Computed values

At the r2SCAN+rVV10 level, cubic Cs₂KIrCl₆ in Fm-3m shows an energy above hull of 0.0 meV/atom, a cohesive energy of 3.55 eV/atom, a density of 4.03 g/cm³ and a formation energy with spin-orbit coupling of -1.765 eV/atom. At the r2SCAN+rVV10 level, triclinic C₁₂H₁₂CdI₂N₆ in P-1 shows an energy above hull of 249 meV/atom, a cohesive energy of 4.68 eV/atom, a density of 2.58 g/cm³ and a formation energy with spin-orbit coupling of -0.022 eV/atom. According to r2SCAN, monoclinic K₄Ru₂H₇P₄O₁₈ in P2₁/c has an energy above hull of 10 meV/atom, a cohesive energy of 4.64 eV/atom and a density of 2.98 g/cm³. According to r2SCAN, BaAgScS3 in Cmcm has an energy above hull of 47 meV/atom, a cohesive energy of 4.72 eV/atom and a density of 4.68 g/cm³. At the r2SCAN level, monoclinic K₂CdPt₂O₆ in C2/m shows an energy above hull of 0.0 meV/atom, a cohesive energy of 3.96 eV/atom, a density of 6.98 g/cm³ and a formation energy with spin-orbit coupling of -1.146 eV/atom. At the r2SCAN level, monoclinic Tl₃NpF₇ in Cm shows an energy above hull of 2 meV/atom, a cohesive energy of 4.41 eV/atom, a density of 7.30 g/cm³ and a formation energy with spin-orbit coupling of -2.831 eV/atom. At the r2SCAN+U level, orthorhombic Mg₁₄CrVO₁₆ in Pmmm shows an energy above hull of 46 meV/atom and a density of 3.84 g/cm³. According to r2SCAN+rVV10, CsNaSn2I6 in R3 has an energy above hull of 54 meV/atom, a cohesive energy of 2.69 eV/atom, a density of 4.37 g/cm³ and a formation energy with spin-orbit coupling of -0.915 eV/atom. According to r2SCAN, orthorhombic RbScF₄ in Cmcm has an energy above hull of 19 meV/atom, a cohesive energy of 5.26 eV/atom and a density of 3.23 g/cm³. According to r2SCAN+rVV10, trigonal LiTlRuCl₆ in P312 has an energy above hull of 58 meV/atom, a cohesive energy of 3.23 eV/atom, a density of 3.77 g/cm³ and a formation energy with spin-orbit coupling of -1.152 eV/atom. According to r2SCAN+rVV10, Ba2GePo2S2 in P21/m has an energy above hull of 0.0 meV/atom, a cohesive energy of 4.21 eV/atom, a density of 6.01 g/cm³ and a formation energy with spin-orbit coupling of -1.378 eV/atom. According to r2SCAN+rVV10, monoclinic Rb₂CeSm₂Se₆ in C2/m (remark: 4f levels left out) has an energy above hull of 39 meV/atom and a density of 4.85 g/cm³. According to r2SCAN+rVV10, monoclinic C₁₄H₁₂N₂O₄S in P2₁ has an energy above hull of 372 meV/atom, a cohesive energy of 4.94 eV/atom and a density of 1.55 g/cm³. At the r2SCAN+U level, monoclinic Cu₂NiF₆ in C2/m shows an energy above hull of 46 meV/atom and a density of 4.94 g/cm³. At the r2SCAN+rVV10 level, monoclinic C₁₅H₂₂O₂ in P2₁ shows an energy above hull of 118 meV/atom, a cohesive energy of 4.62 eV/atom and a density of 1.25 g/cm³. According to r2SCAN, cubic Ca₃Rh₂Ge₃O₁₂ in Ia-3d has an energy above hull of 0.0 meV/atom, a cohesive energy of 5.29 eV/atom and a density of 5.18 g/cm³. At the r2SCAN+U+rVV10 level, trigonal Cd₂MnI₆ in P-31m shows an energy above hull of 2 meV/atom, a density of 5.45 g/cm³ and a formation energy with spin-orbit coupling of -0.739 eV/atom. At the r2SCAN level, trigonal CaBePH in P3m1 shows an energy above hull of 0.0 meV/atom, a cohesive energy of 3.79 eV/atom and a density of 2.48 g/cm³. At the r2SCAN+rVV10 level, C13H13AgN2O2S in P-1 shows an energy above hull of 230 meV/atom, a cohesive energy of 4.86 eV/atom and a density of 1.92 g/cm³. At the r2SCAN+rVV10 level, monoclinic TlRhF₆ in C2/m shows an energy above hull of 72 meV/atom, a cohesive energy of 3.56 eV/atom, a density of 6.59 g/cm³ and a formation energy with spin-orbit coupling of -1.861 eV/atom. According to r2SCAN+rVV10, CsSnI3 in P4/mbm has an energy above hull of 20 meV/atom, a cohesive energy of 2.77 eV/atom, a density of 4.58 g/cm³ and a formation energy with spin-orbit coupling of -1.034 eV/atom. At the r2SCAN level, RbLiTeO3·2H2O in P1 shows an energy above hull of 6 meV/atom, a cohesive energy of 3.71 eV/atom, a density of 3.16 g/cm³ and a formation energy with spin-orbit coupling of -1.362 eV/atom. According to r2SCAN, monoclinic Tl₂ZnPu₃O₁₂ in C2/m has an energy above hull of 124 meV/atom, a cohesive energy of 4.82 eV/atom, a density of 7.53 g/cm³ and a formation energy with spin-orbit coupling of -2.138 eV/atom. At the r2SCAN+rVV10 level, C6H4KNO3 in P21/c shows an energy above hull of 417 meV/atom, a cohesive energy of 5.01 eV/atom and a density of 1.84 g/cm³. According to r2SCAN+rVV10, hexagonal Ba₃Sr₃Sb₂N₂ in P6₃/mmc has an energy above hull of 12 meV/atom, a cohesive energy of 3.91 eV/atom, a density of 5.24 g/cm³ and a formation energy with spin-orbit coupling of -1.139 eV/atom. According to r2SCAN, tetragonal BaYAu in P4/nmm has an energy above hull of 60 meV/atom, a cohesive energy of 3.78 eV/atom, a density of 6.92 g/cm³ and a formation energy with spin-orbit coupling of -0.617 eV/atom. According to r2SCAN+rVV10, rhombohedral RbNaTlSb in R3m has an energy above hull of 30 meV/atom, a cohesive energy of 2.18 eV/atom, a density of 4.94 g/cm³ and a formation energy with spin-orbit coupling of -0.406 eV/atom. At the r2SCAN+rVV10 level, Cs3Sm2TmSe6 in C2/m (remark: 4f levels left out) shows an energy above hull of 3 meV/atom and a density of 5.73 g/cm³. According to r2SCAN, cubic ordered In₁.₅Al₀.₅F₃ in Fm-3m has an energy above hull of 113 meV/atom, a cohesive energy of 4.16 eV/atom and a density of 4.76 g/cm³. At the r2SCAN level, tetragonal LaScO₃ in I4/mcm shows an energy above hull of 49 meV/atom, a cohesive energy of 7.08 eV/atom and a density of 5.84 g/cm³. In the lab, LaScO3 (perovskite, Pnma) shows a density of 5.786 g/cm³ (from unit-cell volume). At the r2SCAN+rVV10 level, γ-chlorpropamide (C₁₀H₁₃ClN₂O₃S) shows an energy above hull of 232 meV/atom, a cohesive energy of 4.62 eV/atom and a density of 1.54 g/cm³. At the r2SCAN+U level, monoclinic BaCoNpO₅ in C2/c shows an energy above hull of 56 meV/atom, a density of 6.59 g/cm³ and a formation energy with spin-orbit coupling of -2.826 eV/atom.